cubic boron arsenide | DFT-PBEsol (remark: doubtful) | density 5.232 g/cm³; vs measured: density 5.22 g/cm³ (zincblende, 300 K)
tetragonal ScVIr$_{5}$P$_{2}$ (space group P4/mmm) | DFT-PBEsol | density 14.52 g/cm³ | states at Fermi level 0.59 per eV per atom